Calculated properties

According to DFT-r2SCAN, Sr₂RhSe₃F (P2₁/m) has a unit-cell volume (Z = 4) of 694.4 Å³.